DFT results

formula; space group; system; theory; result
AgAuIn6La2; P4mm; 2/2 superlattice; PET-OMAD-S (machine-learned potential); average volume per atom 25.0 Å³ per atom
Pt2S6V; C2/m; -; PBEsol+DMFT; "highest long-lived on-site d-electron moment in the paramagnetic (PM) phase 1.111 Bohr magnetons; largest instantaneous d-electron local moment 1.935 Bohr magnetons; mass enhancement factor 1.992"